compound & symmetry & functional & remark & total moment μ_tot [μB per formula unit] \\
\hline
K2AgVCl6 & I4/m & r²SCAN+U+rVV10 & - & 0.00 \\
W7Co & Im-3m & LAK & another spin order may be lower & 2.40 \\
Fe2P-type Mn2P & P-62m & DFT (r2SCAN) & the magnetic order is undecided & 4.12 \\
TlCoF6 & R-3 & DFT (r2SCAN) & another spin order may be lower & 4.0 \\
UWO6 & R-3 & r²SCAN+U & - & 0.00 \\
B2 PtMn & - & WC & not the ground state & 4.41 \\
CdZnTe2 & R3m & r²SCAN+rVV10 & - & 0.00 \\
pyrochroite Mn(OH)2 & - & r²SCAN+U & - & 0.00 \\
MnBPO5 & P3121 & DFT (r2SCAN) & another spin order may be lower & 1.66 \\
SrCr2VO6 & Cmc21 & r²SCAN+U & - & 0.00 \\
Ga15Sn8TaO32 & P1 & DFT (r2SCAN) & - & 0.00 \\
W2FeB2 & P4/mbm & MS-B86bl & other calculations of this phase find no net moment & 1.86 \\
Co3Ni5 & P2/m & HISS & doubtful: the cell isn't fully relaxed & 10.23 \\
TaNi4 & R-3m & hybrid DFT (HSE06) & another spin order may be lower & 3.12 \\
NaInGeSiAs4 & I-4 & r²SCAN+rVV10 & - & 0.00 \\
LaV3SiBi & Pmm2 & DFT (r2SCAN) & - & 0.00 \\